{"formula": "BaSbCl", "sg": "P4/nmm", "xc": "r2SCAN", "net spin moment [Bohr magnetons per atom]": 0.00}
{"formula": "CsYW₂O₈", "sg": "No. 126", "xc": "HSE06", "net spin moment [Bohr magnetons per atom]": 0.00}
{"formula": "NaPt₄As₂", "sg": "No. 65", "xc": "r2SCAN", "net spin moment [Bohr magnetons per atom]": 0.00}
{"formula": "CoF₃ (cobalt trifluoride)", "sg": "No. 1", "xc": "r2SCAN+U", "net spin moment [Bohr magnetons per atom]": 0.00}
{"formula": "ordered Hf₀.₂Ti₀.₈N", "sg": "No. 166", "xc": "r2SCAN", "net spin moment [Bohr magnetons per atom]": 0.00}
{"formula": "DyCuOSe", "sg": "P4/nmm", "xc": "r2SCAN", "remark": "4f moments left out", "net spin moment [Bohr magnetons per atom]": 0.00}
{"formula": "Y2O2Se", "sg": "P-3m1", "xc": "r2SCAN", "net spin moment [Bohr magnetons per atom]": 0.00}
{"formula": "Ti₄Mo₃Zn", "sg": "No. 229", "xc": "PBE", "net spin moment [Bohr magnetons per atom]": 0.00}
{"formula": "La₆Pd₇Bi₆", "sg": "No. 21", "xc": "r2SCAN", "net spin moment [Bohr magnetons per atom]": 0.00}
{"formula": "LiTiO₂", "sg": "No. 141", "xc": "r2SCAN", "net spin moment [Bohr magnetons per atom]": 0.00}
{"formula": "Zn4AlPS4", "sg": "Imm2", "xc": "r2SCAN", "net spin moment [Bohr magnetons per atom]": 0.00}
{"formula": "Cs₂Se₂O₅", "sg": "No. 15", "xc": "r2SCAN", "net spin moment [Bohr magnetons per atom]": 0.00}
{"formula": "FeAu(CN)₃", "sg": "No. 8", "xc": "r2SCAN", "net spin moment [Bohr magnetons per atom]": 0.25}
{"formula": "Cs3Au2Sn2", "sg": "P-42m", "xc": "PBE", "net spin moment [Bohr magnetons per atom]": 0.00}
{"formula": "Zr2Ti3PtSb3", "sg": "P63/mcm", "xc": "r2SCAN+rVV10", "net spin moment [Bohr magnetons per atom]": 0.00}
{"formula": "cubic Mn₃Ga", "sg": "No. 225", "case": "spins antiparallel between neighbouring (110) planes", "xc": "PBEsol", "net spin moment [Bohr magnetons per atom]": 0.00, "measured": "Mn3Ga (cubic D0_3, Fm-3m): saturation moment per atom 0.133 μB (film, 300 K, on V-buffered MgO, possible atomic disorder)"}